A neutral Ta vacancy (8-fold site) in Ta8W [I4/mmm] (27-atom cell) was studied in DFT-r2SCAN, where its electronic density of states near the Fermi level (within about 0.4 eV) equals 1.136 states/eV per atom.
Hf4Os2Al3In3 [P-6m2] ((1,1) superlattice) was studied in DFT-r2SCAN, where its electronic density of states near the Fermi level (within about 0.4 eV) equals 0.590 states/eV per atom.
Ti2CO [P-3m1] was studied in DFT-r2SCAN, where its electronic density of states near the Fermi level (within about 0.4 eV) equals 0.493 states/eV per atom.
A neutral nitrogen interstitial defect (N_{i}) in Yb4As3 [I-43d] (28-atom supercell) was studied in DFT-HSE06, where its electronic density of states near the Fermi level (within about 0.4 eV) equals 0.335 states/eV per atom.
Within optB88-vdW, a neutral indium-on-gold antisite defect (InAu) in AuInSn [F-43m] (24-atom supercell) (remark: doubtful) is found to have an electronic density of states near the Fermi level (within about 0.4 eV) of 0.382 states/eV per atom.
Within DFT-r2SCAN, a neutral molybdenum-site vacancy (VMo) (site 4 of 5) in TaWMo5 [I4mm] (35-atom supercell) is found to have an electronic density of states near the Fermi level (within about 0.4 eV) of 0.558 states/eV per atom.
Within BEEF-vdW, In substituting for Sn in Y2ZnSn [P-1] (1 in 8) is found to have an electronic density of states near the Fermi level (within about 0.4 eV) of 0.982 states/eV per atom.
CaZn4Si3 [P4/mmm] was studied in r²SCAN+rVV10, where its electronic density of states near the Fermi level (within about 0.4 eV) equals 0.172 states/eV per atom.
Within r²SCAN+SOC, Sc2PdCu [P4/mmm] is found to have an electronic density of states near the Fermi level (within about 0.4 eV) of 0.688 states/eV per atom.
A copper dopant on a gold site (CuAu) in Ti4AuC2As [P-6m2] (1 out of 4) was studied in DFT-HSE06, where its electronic density of states near the Fermi level (within about 0.4 eV) equals 0.494 states/eV per atom.
Within SOGGA, LaPt4Al3 [R-3m] is found to have an electronic density of states near the Fermi level (within about 0.4 eV) of 0.312 states/eV per atom.
Within DFT (LDA), InSnSb [P63mc] is found to have an electronic density of states near the Fermi level (within about 0.4 eV) of 0.409 states/eV per atom.